Computed values

K2NiCrSe4 (Fddd) by r²SCAN+rVV10 → mean Bader charge on potassium atoms 0.82 e, mean Bader charge on nickel atoms 0.41 e, mean Bader charge on chromium atoms 1.11 e, mean Bader charge on selenium atoms -0.79 e
monoclinic ScGa2Cl5 (C2/c, no. 15) by r²SCAN+rVV10 → E_form -1.6 eV per atom
2H-LaBr2 by r²SCAN+rVV10 → energy above the hull (EAH) 19 meV/atom, cohesive energy 4.46 eV per atom, ρ_calc 4.93 g/cm³
rhombohedral NaPrSe2 (R-3m, no. 166) by PBEsol+U → average DOS within approximately ±0.2 eV of the Fermi level 0.828 states/eV per atom, average Fermi velocity 1.170 10⁵ m/s, DOS spin polarization near EF 99.92 %, largest atomic spin magnetic moment 2.129 μ_B